[DFT-HSE06] WAg2Ni (Pmmm): conventional cell volume (Z = 1) = 60.45 Å³
[rev-vdW-DF2] BiSc3Se2Te4 (R3m): conventional cell volume (hexagonal axes) = 866.5 Å³, number of formula units Z = 3
[DFT-r2SCAN] V2OsSi (Ama2): unit cell volume = 205.9 Å³, number of formula units Z = 4
[DFT-r2SCAN] SrPb3O6 (R3): cell volume V (hexagonal axes) = 453.6 Å³, number of formula units Z = 3
[DFT-PBEsol] CoAgAl6 (R-3): volume of the unit cell (hexagonal axes) = 439.9 Å³, number of formula units Z = 3
[WC] HfO2 (I4/m): conventional cell volume (Z = 8) = 334.4 Å³
[DFT-PBEsol] Ba2CdF6 (I4/mmm): unit cell volume (18 atoms) = 296.1 Å³
[r2SCAN+U] Mg7NiO8 (P4/mmm): cell volume = 148.5 Å³, number of atoms in the cell = 16, volume per atom = 9.280 Å³
[DFT-r2SCAN] Ti2Pt3Ni3 (Pmmm): cell volume V = 106.7 Å³, number of atoms in the cell = 8, volume per atom = 13.34 Å³
[r2SCAN+rVV10] SiSeS (Ima2): cell volume (Z = 4) = 317.3 Å³
[HSEsol] NbTaRuC (P-6m2): volume of the conventional unit cell = 106.9 Å³, number of formula units Z = 2
[DFT-PBE] ZrRh (Pm-3m): unit-cell volume (2 atoms) = 35.72 Å³, volume per atom = 17.86 Å³
[DFT-r2SCAN] La5In3O (I4/mcm): unit cell volume (Z = 4) = 1111 Å³, volume per atom = 30.87 Å³
[DFT-r2SCAN] K2SiTe5 (I4/mcm): cell volume (32 atoms) = 1115 Å³
[EAM (force field)] L12 AuAg3 (Pm-3m): cell volume V = 67.25 Å³, number of atoms in the cell = 4, volume per atom = 16.81 Å³
[DFT-r2SCAN] Cs2NaInBr6 (Fm-3m): volume of the unit cell = 1391 Å³, number of atoms in the cell = 40, volume per atom = 34.78 Å³
[DFT-r2SCAN] WMoO6 (P4/mmm): conventional cell volume (8 atoms) = 109.2 Å³
[DFT-HSE06] beta-NaFeO2-type MgSnN2: unit cell volume = 221.2 Å³, number of formula units Z = 4
[DFT (LDA)] antifluorite Rb2Te: unit cell volume (Z = 4) = 562.5 Å³, volume per atom = 46.87 Å³
[DFT-r2SCAN] MnCo7Al6 (R-3): cell volume (hexagonal axes, Z = 3) = 476.3 Å³, volume per atom = 11.34 Å³
[PET-OMAD-S (machine-learned potential)] HfSiC2 (Pm): unit-cell volume (Z = 5) = 242.8 Å³
[DFT-PBEsol] L12 Pt3Ga: volume of the conventional unit cell (Z = 1) = 58.86 Å³, volume per atom = 14.71 Å³
[DFT-PBEsol] CoPt3Ni4Si8 (Pm): volume of the unit cell (Z = 1) = 207.6 Å³
[SevenNet-l3i5+D3(BJ) (machine-learned potential)] InGaO3 (R-3): volume of the unit cell (hexagonal axes, 30 atoms) = 342.3 Å³
[WC] ZnHgS2 (P-4m2): volume of the unit cell = 90.63 Å³, number of atoms in the cell = 4, volume per atom = 22.66 Å³
[DFT-r2SCAN] PbSnSe2 (R-3m): unit cell volume (hexagonal axes, 24 atoms) = 680.9 Å³, volume per atom = 28.37 Å³
[DFT (LDA)] CdZnS2 (R3m): unit cell volume (hexagonal axes, 12 atoms) = 255.1 Å³
[r2SCAN+D3(BJ)-ATM] Ti2Pd2Ag (P4/mbm): unit cell volume = 161.7 Å³, number of formula units Z = 2
[rVV10] NbPt2S3Se3 (P3m1): cell volume V (Z = 1) = 189.6 Å³
[PBE+D3(BJ)] CaBrCl (P2/m): unit cell volume = 177.9 Å³, number of formula units Z = 2, volume per atom = 29.65 Å³
[DFT-r2SCAN] NaCuMn3Se4 (Pmm2): cell volume (18 atoms) = 436.9 Å³
[DFT-r2SCAN] Cs2AgRhF6 (Fm-3m): cell volume V = 691.6 Å³, number of atoms in the cell = 40, volume per atom = 17.29 Å³